orthorhombic CuGa₅IrLa (No. 44)
functional: r2SCAN meta-GGA
ΔE_f: -0.5 eV atom⁻¹

monoclinic Al₂Au₅Zn₂ (No. 12)
functional: r2SCAN meta-GGA
ΔE_f: -0.3 eV atom⁻¹

tetragonal Cu₂HfMgTe₄ (No. 121)
functional: WC
ΔE_f: -0.3 eV atom⁻¹

Ce2SiBr2 (R-3m)
functional: r²SCAN+rVV10
ΔE_f: -1.5 eV atom⁻¹

orthorhombic AuSrZn (No. 62)
functional: SevenNet-l3i5 (machine-learned potential)
ΔE_f: -0.6 eV atom⁻¹

tetragonal CsRu₂Sc₃Sn (No. 139)
functional: r2SCAN meta-GGA
ΔE_f: -0.5 eV atom⁻¹

Tl2SnF2Cl4 (C2/m)
functional: TM
remark: doubtful: it includes the strain energy of another functional's geometry
ΔE_f: -1.6 eV atom⁻¹

orthorhombic NdNiSi₂ (No. 63)
functional: r2SCAN meta-GGA
ΔE_f: -0.9 eV atom⁻¹